Pd2Pt4In2B (space group #139) | r²SCAN | ΔE_hull 0.0 meV per atom | atomisation energy per atom 5.18 eV/atom | DOS at the Fermi level 0.28 per eV per atom | γ_band 5.94 mJ/(mol K²) | density ρ 14.83 g cm⁻³ | ΔHf (incl. SOC) -0.493 eV/atom
Ba2ZrTaO6 (space group #225) | r2SCAN, harmonic | upper-to-lower edge frequency ratio of the lowest phonon band gap (r2SCAN, 1 if no gap) 1.13 | r2SCAN ZPE 54.4 meV per atom | vibrational contribution to the entropy at 298 K using the r²SCAN functional 237 J/(mol K)
BaLaAu2Zn2 (space group #164) | r²SCAN | ΔE_hull 1 meV per atom | atomisation energy per atom 3.29 eV/atom | DOS at the Fermi level 0.51 per eV per atom | γ_band 7.14 mJ/(mol K²) | density ρ 8.63 g cm⁻³ | ΔHf (incl. SOC) -0.678 eV/atom
Zr4PN2S (space group #187) | r²SCAN | ΔE_hull 96 meV per atom | atomisation energy per atom 6.57 eV/atom | DOS at the Fermi level 0.40 per eV per atom | γ_band 7.44 mJ/(mol K²) | density ρ 6.28 g cm⁻³
CaAgSnTe3 (space group #11) | r2SCAN+rVV10 | ΔE_hull 111 meV per atom | atomisation energy per atom 3.40 eV/atom | DOS at the Fermi level 0.44 per eV per atom | γ_band 6.18 mJ/(mol K²) | density ρ 6.12 g cm⁻³ | ΔHf (incl. SOC) -0.664 eV/atom
Ag3SiSe4 (space group #31) | r2SCAN+rVV10 | ΔE_hull 43 meV per atom | atomisation energy per atom 3.38 eV/atom | DOS at the Fermi level 0.58 per eV per atom | γ_band 10.88 mJ/(mol K²) | density ρ 5.84 g cm⁻³
Ti3ZnGa3Ge2 (space group #189), in the Sc3ZnGa3Ge2 lattice | PBEsol+DMFT | Sommerfeld coefficient γ 22.995 mJ/(mol K²)
amorphous Si:H (70 at.% Si and 30 at.% H, ρ = 1.919 g/cm³) | r2SCAN+rVV10 (remark: a learned potential made the glass) | vibrational entropy (300 K) 2.02 k_B per atom | zero-point energy 103 meV per atom
Rb2CdU2Se6 (space group #12) | r2SCAN+rVV10 | ΔE_hull 26 meV per atom | atomisation energy per atom 4.23 eV/atom | DOS at the Fermi level 0.24 per eV per atom | γ_band 6.2 mJ/(mol K²) | density ρ 5.73 g cm⁻³ | ΔHf (incl. SOC) -1.397 eV/atom
Ag3VSe3S (space group R3m) | r2SCAN+rVV10 | Cv (T = 50 K) 76.0 J/(mol K) | Cv (T = 100 K) 130.4 J/(mol K) | Cv (T = 200 K) 173.6 J/(mol K) | Cv (T = 298 K) 187.2 J/(mol K) | Cv (T = 600 K) 196.0 J/(mol K) | Cv (T = 1000 K) 198.4 J/(mol K)
Ni3Rh2Se8 (space group #12) | r²SCAN | ΔE_hull 87 meV per atom | atomisation energy per atom 3.82 eV/atom | DOS at the Fermi level 0.39 per eV per atom | γ_band 11.8 mJ/(mol K²) | density ρ 7.00 g cm⁻³
Ni8ZnSn2 (space group #71) | r²SCAN | ΔE_hull 70 meV per atom | atomisation energy per atom 4.18 eV/atom | DOS at the Fermi level 0.87 per eV per atom | γ_band 22.4 mJ/(mol K²) | density ρ 9.14 g cm⁻³ | ΔHf (incl. SOC) -0.073 eV/atom
Cu2Se (space group C2/m) | r2SCAN+rVV10 | ΔE_hull 52 meV per atom | atomisation energy per atom 3.76 eV/atom | DOS at the Fermi level 0.14 per eV per atom | γ_band 0.99 mJ/(mol K²) | density ρ 7.01 g cm⁻³; vs measured: Cu2Se (cubic C1, Fm-3m): density = 6.84 g/cm³; Cu2Se (phase not stated): cohesive energy = 3.34 eV per atom (heats of formation)
Tl3FeO6 (space group #36) | r²SCAN | ΔE_hull 75 meV per atom | atomisation energy per atom 3.73 eV/atom | DOS at the Fermi level 0.04 per eV per atom | γ_band 0.9 mJ/(mol K²) | density ρ 9.31 g cm⁻³ | ΔHf (incl. SOC) -0.904 eV/atom
MgO2 (space group #205) | PBEsol, harmonic | top-to-bottom frequency ratio of the lowest-lying gap in the PBEsol phonon spectrum (1 when there is no gap) 1.54 | PBEsol zero-point energy 77.0 meV per atom | S_vib (298 K, PBEsol) 43.2 J/(mol K) | volumetric heat capacity at 298 K (PBEsol, harmonic approximation) 3.16 MJ/(m³·K)
La4ZrSn3 (space group #140) | r²SCAN | ΔE_hull 4 meV per atom | atomisation energy per atom 4.71 eV/atom | DOS at the Fermi level 0.65 per eV per atom | γ_band 12.32 mJ/(mol K²) | density ρ 6.88 g cm⁻³ | ΔHf (incl. SOC) -0.812 eV/atom